DFT results

AlB2-type titanium diboride(10-11) slab by the study of adsorption in HSE06 (starting from r2SCAN's structures) => adsorption energy E_ads of O at the HSE06 level -2.044 eV